First-principles data

formula; symmetry; case; theory; result
SrAg₃In; Imma; -; r²SCAN; ΔE_f -0.21 eV per atom
AuGeSiP₃; Cm; -; PET-OMAD-S (machine-learned potential); ΔE_f -0.11 eV per atom
HfTi2Pd4Sb4; I-42m; (001) surface, ending in half a plane of Pd over HfSb2; r²SCAN; E_vac − E_F 4.30 eV
AgAuF₆; R3̄; -; r²SCAN; "Fröhlich polaron constant α of conduction electrons 0.403; electron polaron binding energy E_p 12 meV; electron polaron mass 1.3 m_0; averaged LO-phonon energy E_LO 30 meV"